Crystal	Symmetry	Theory	Remark	Mixing enthalpy with respect to P4/mmm MgY₂ScN and P4/mmm ZnY₂ScN [meV/atom]
MgZnY₄Sc₂N₂	I4/mmm	hybrid DFT (HSE06)	doubtful: the cell and its end members may not have kept one structure	8.403